Computed values

r2SCAN run on Ba₂Sn₇ in #166 finished: unscreened free-electron (Drude) plasma energy = 3.51 eV, lowest bare plasma energy over all polarisations = 3.13 eV, lowest plasmon energy ħω_pl = 11.23 eV, quasi-static Q_LSPR (−ε_1/ε_2) at 633 nm = 1.1, solar energy absorption of an opaque layer = 24 %, VLT (10 nm film) = 22 %
r2SCAN run on Pt₂SeS in #115, 600 K finished: lattice thermal conductivity (κ_l) along [100] = 23 W/m·K, lattice thermal conductivity along the b axis = 23 W/m·K, LTC along the c-axis = 20 W/m·K
r2SCAN+rVV10 run on Os (0001) [P6₃/mmc] on top of V₂AlC (0001) [P6₃/mmc] finished: work of separation = 6.25 J/m^2, shortest interatomic distance across the interface = 2.38 Å, ΔΦ (film relative to the substrate) = 0.526 eV
r2SCAN run on LaZrFe10 in Pmmm finished: magnetization = 1.55 T, P(E_F) = -55 %
r2SCAN+rVV10 run on C₂₆H₄₀P₂ in #2 finished: 44 component of the elastic stiffness tensor in Voigt notation = 5.9 GPa, 55 component of the elastic stiffness tensor in Voigt notation = 5.6 GPa, 66 component of the elastic stiffness tensor in Voigt notation = 5.9 GPa, 14 component of the elastic stiffness tensor in Voigt notation = -2.1 GPa, 15 component of the elastic stiffness tensor in Voigt notation = 1.9 GPa, 16 component of the elastic stiffness tensor in Voigt notation = -1.1 GPa
r2SCAN run on MgNi₅B₂ in #71 finished: principal EFG component V_zz at the Mg site = 1.44 ×10²¹ V/m², electric field gradient asymmetry η at the magnesium nucleus = 0.38, magnitude of the Mg quadrupole coupling constant = 6.94 MHz, highest pure quadrupole resonance frequency of magnesium = 2.03 MHz, principal EFG component V_zz at the B site = 0.50 ×10²¹ V/m², electric field gradient asymmetry η at the boron nucleus = 0.77
r2SCAN run on Pb₂SSe, ultrathin sheet, +1.6% equibiaxial in-plane strain finished: computed E_g = 1.9 eV
HSE06 run on In₃Y₄BN₈ in #156 finished: computed E_g = 1.0 eV
HSE06 run on Ga₄SnO₈ in #12 finished: computed smallest direct band-gap energy E_g,dir = 4.15 eV
HSE06 with spin-orbit coupling where it matters, averaged at 300 K, over all directions run on Zn₄Te₃S in #25 finished: direction-averaged hole mass from HSE06 = 0.37 m_0
DD-r2SCANH run on Rb₂As₃ in #69 finished: computed maximum gap around the Fermi energy = 1.468 eV, computed HOMO-LUMO energy gap ΔE_HL = 1.468 eV
r2SCAN run on MgPdAs in #216 finished: real part of the dielectric constant at a wavelength of 633 nm = -3.2, optical dielectric constant (imaginary part, 633 nm) = 2.2